Calculated properties

Task: estimate the hybrid DFT (HSE06) result for the Be–Be complex (BeB–BeB) in zinc-blende BN.
Answer: binding energy (positive if they attract) (Fermi level at mid-gap) -0.80 eV and binding energy (positive if they attract) (Fermi level at the conduction band's bottom) -0.80 eV

Task: estimate the hybrid DFT (HSE06) result for the vacancy–Ga complex (VSb–GaSb) in cubic GaSb (remark: Ga_Sb–v_Sb(-3) can rearrange into a lower defect; the host may rearrange around Ga_Sb–v_Sb(-3); Ga_Sb–v_Sb can rearrange into a lower defect; v_Sb(-1) can rearrange into a lower defect; v_Sb can rearrange into a lower defect).
Answer: binding energy (positive if they attract) (Fermi level at the conduction band's bottom) 0.11 eV

Q: What does DFT (r2SCAN) give for the W–Hf complex (WIn–HfIn) in monoclinic InGaZnO$_4$ (space group P2/m) (an ordered alloy)?
A: The binding energy (positive if they attract) (Hf_In(+1) + W_In(+2) → Hf_In–W_In(+3)) is -0.37 eV and the binding energy (positive if they attract) (Hf_In(+1) + W_In(+1) → Hf_In–W_In(+2)) is -0.11 eV.

Task: estimate the PBE0 result for the Ge–Al complex (GeY–AlY) in cubic Y$_2$O$_3$ (space group Ia-3) (remark: the host may rearrange around Al_Y–Ge_Y(+3)).
Answer: binding energy (positive if they attract) (Al_Y(+2) + Ge_Y(+1) → Al_Y–Ge_Y(+3)) 0.40 eV

Task: estimate the hybrid DFT (HSE06) result for Mg on C's site next to interstitial H in C (space group Fd-3m).
Answer: binding energy (positive if they attract) (Fermi level at the valence band's top) 1.95 eV, binding energy (positive if they attract) (Fermi level at mid-gap) 3.70 eV, binding energy (positive if they attract) (Fermi level at the conduction band's bottom) -0.06 eV and binding energy (positive if they attract) (between neutral defects) 3.61 eV

Task: estimate the hybrid DFT (HSE06) result for As on Ge's site next to C on Ge's site in diamond-cubic Ge (space group Fd-3m).
Answer: binding energy (positive if they attract) (Fermi level at the valence band's top) -0.40 eV, binding energy (positive if they attract) (Fermi level at mid-gap) -0.40 eV, binding energy (positive if they attract) (Fermi level at the conduction band's bottom) 0.14 eV and binding energy (positive if they attract) (between neutral defects) -0.03 eV

Q: What does DFT (r2SCAN) give for the C–Pt complex (C$_{i}$–Pt$_{Si}$) in diamond cubic Si (remark: Pt_Si–C_i(0) can rearrange into a lower defect; the host may rearrange around Pt_Si–C_i(0); Pt_Si–C_i can rearrange into a lower defect)?
A: The binding energy (positive if they attract) (Pt_Si(0) + C_i(0) → Pt_Si–C_i(0)) is 1.52 eV.

Q: What does hybrid DFT (HSE06) give for the P–Al complex (PSi–AlSi) in sinoite (Si$_2$N$_2$O)?
A: The binding energy (positive if they attract) (Fermi level at the valence band's top) is 0.43 eV, the binding energy (positive if they attract) (Fermi level at mid-gap) is 1.05 eV and the binding energy (positive if they attract) (between neutral defects) is 5.67 eV.